Simulation summary

Task: estimate the r2SCAN result for the P-P pair (P$_{N}$–P$_{N}$) in alpha-GaN.
Answer: trap level E$_t$ − E$_v$ (+2/0) 0.29 eV